DFT results

| formula | space group | method | remark | result |
|---|---|---|---|---|
| AgGaHg2O4 | I-42m | r2SCAN | - | unit cell volume (Z = 2) 247.7 Å³; volume per atom 15.48 Å³ |
| hexagonal Ni3Sn | - | PBEsol | - | unit cell volume 99.37 Å³; number of formula units Z 2 |
| Cu3Li | Pm-3m | r2SCAN+SOC | - | unit cell volume (4 atoms) 46.09 Å³ |
| AlCuPt2 | P4/mmm | optB88-vdW | - | unit cell volume (Z = 1) 57.01 Å³; volume per atom 14.25 Å³ |
| W2RhNi | Pmm2 | optB88-vdW | - | unit cell volume 57.03 Å³; number of formula units Z 1; volume per atom 14.26 Å³ |
| Hf3W2 | R-3m | HSE06 | - | unit cell volume (hexagonal axes) 293.0 Å³; number of formula units Z 3; volume per atom 19.54 Å³ |
| GaNH2 | P3m1 | r2SCAN+rVV10 | - | unit cell volume 40.69 Å³; number of atoms in the cell 4 |
| C24H22N2O4 | P-1 | r2SCAN+D3(BJ) | doubtful: two programs disagree under rVV10 | unit cell volume (52 atoms) 467.5 Å³ |
| BaAgBi | P63/mmc | optB88-vdW | - | unit cell volume 200.2 Å³; number of formula units Z 2; volume per atom 33.36 Å³ |
| In4GaSb5 | I-4 | BEEF-vdW | - | unit cell volume 719.1 Å³; number of atoms in the cell 20 |
| NaSO4 | P-1 | HSE06 | - | unit cell volume (Z = 2) 156.7 Å³; volume per atom 13.06 Å³ |
| C3NNb4 | Fmm2 | HSE06 | - | unit cell volume (32 atoms) 357.8 Å³ |
| Y4SbAs3 | Pm-3m | r2SCAN | - | unit cell volume 208.4 Å³; number of formula units Z 1 |
| CoMoN2 | P6_3/mmc | r2SCAN | - | unit cell volume (8 atoms) 76.32 Å³ |
| GeO6Ti2 | C2 | PET-MAD-S 1.6 (machine-learned potential) | - | unit cell volume 300.3 Å³; number of atoms in the cell 18 |
| Ba2F8Sn | C2/m | r2SCAN | - | unit cell volume 404.1 Å³; number of formula units Z 2 |
| C11H10BN2F3 | P1 | r2SCAN+rVV10 | - | unit cell volume 267.8 Å³; number of atoms in the cell 27 |
| Mo3Re2S7Te3 | Cm | rVV10 | - | unit cell volume (30 atoms) 628.8 Å³ |
| K3Lu2Te6Y | C2/m | r2SCAN+rVV10 | - | unit cell volume 818.8 Å³; number of formula units Z 2 |
| Al3Li3Mg4O10 | C2/m | r2SCAN | - | unit cell volume 340.4 Å³; number of atoms in the cell 40 |
| CoCu2 | C2/m | MEAM (force field) | - | unit cell volume (Z = 4) 140.5 Å³ |
| Cu2Ge2Te3 | Imm2 | r2SCAN+rVV10 | - | unit cell volume 3623 Å³; number of formula units Z 20 |
| AgPtZn2 | P4/mmm | r2SCAN+SOC | - | unit cell volume (4 atoms) 59.58 Å³ |
| N3Nb2Ta | P-6m2 | PBEsol | - | unit cell volume (Z = 2) 127.8 Å³ |